At the HSE level, interstitial Se in MgZnSe2 (Pmn21) shows a (0/+1) thermodynamic transition level above the valence band edge of 0.45 eV, a donor ionization energy (0/+1) of 2.55 eV, a (-2/0) thermodynamic transition level above the valence band edge of 2.79 eV and a (-2/0) thermodynamic transition level below the conduction band edge of 0.22 eV. At the r2SCAN+U level, KPuCl5 (C2/c) shows a d_NN(Pu–Cl) of 2.54 Å and a d_NN(K–Cl) of 3.15 Å. According to r²SCAN, Ca3RhC4 (C2/m) has a bandwidth of hyperbolic dispersion of 0.00 eV, a chroma C* of 3, a CIELAB L* of 60, a colour coordinate a* of -3, a b* (yellowness/blueness) of -2 and a minimum ħω_p over polarizations of 2.27 eV. According to r²SCAN, LaP5O14 (Pmna) has a ⟨V_Bader⟩(La) of 18.1 Å³, a ⟨V_Bader⟩(P) of 2.9 Å³ and a ⟨V_Bader⟩(O) of 16.5 Å³. At the r²SCAN level, WTi (Amm2) shows an energy below which phonons contribute half of the electrical resistivity at 77 K of 16 meV. According to r²SCAN, Pd4MnTi (C2/m) has a Ti-site V_zz of -1.86 ×10²¹ V/m², an asymmetry parameter η of the Ti EFG tensor of 0.97, a magnitude of e²qQ/h at the Ti site of 11.1 MHz, a highest Ti NQR frequency of 2.14 MHz, a Mn-site V_zz of -1.85 ×10²¹ V/m² and an asymmetry parameter η of the Mn EFG tensor of 0.39. According to HSE, MnP2O6 (manganese(II) metaphosphate) (C2/c) has a magnitude of the largest Mn magnetic moment within atomic spheres of 4.25 μB. At the r²SCAN level, Ni6ZnIn (P4/mmm) shows an elastic shear modulus of 74.0 GPa, a Young's modulus E of 195 GPa, a Poisson's ratio of 0.32, a D_calc of 9.32 g/cc, a bulk modulus B of 182 GPa and a universal anisotropy index (5G_V/G_R + K_V/K_R − 6) of 1.6.